formula; symmetry; method; remark; result
SrV₂O₆; C2/c; DFT (PBEsol); -; "unit cell volume (36 atoms) 637.3 Å³; volume per atom 17.70 Å³"
rock-salt LaS; -; WC; -; "cell volume 198.6 Å³; number of formula units Z 4"
Au₂InSn₄; R3̄m; HSE03+SOC; -; "volume of the conventional unit cell (hexagonal axes) 540.0 Å³; number of formula units Z 3; volume per atom 25.71 Å³"
2H-GaP; -; DFT (r2SCAN); -; unit cell volume (Z = 2) 81.01 Å³
IrV₂Te₆; C2/m; DFT (r2SCAN); -; conventional cell volume (Z = 2) 448.6 Å³
MoF₃; P6̄2c; DFT (r2SCAN); -; cell volume (16 atoms) 223.7 Å³
Ru6Al4CuNi; P3m1; DFT (PBEsol); -; "cell volume V 161.3 Å³; number of formula units Z 1"
BaSi₂; P6/mmm; MS0; -; "unit cell volume 74.13 Å³; number of formula units Z 1"
RbNa₂AlH₆; R3m; DFT (r2SCAN); -; unit cell volume (hexagonal axes, 30 atoms) 386.1 Å³
ordered K₀.₅Na₃.₅CoO₃; C2/m; PBE+U; -; volume of the conventional unit cell (32 atoms) 513.3 Å³
Pt₃AgCu₄; P2/m; DFT (PBEsol); -; unit cell volume (Z = 1) 108.0 Å³
La₂Ni₃Pd₄; Fmmm; hybrid DFT (HSE06); -; unit-cell volume (Z = 4) 613.7 Å³
Zr₃Pt₄P₄; I4̄2m; DFT (PBEsol); -; "cell volume V (Z = 2) 418.5 Å³; volume per atom 19.02 Å³"
CeNiCd; P6̄2m; DFT (PBEsol); -; "unit cell volume 177.4 Å³; number of formula units Z 3; volume per atom 19.71 Å³"
KCo2Se2; I4/mmm; HSE12s; doubtful; "volume of the unit cell 225.7 Å³; number of formula units Z 2"
BaWO₄; P4/nbm; DFT (PBEsol); -; "cell volume V 196.7 Å³; number of formula units Z 2"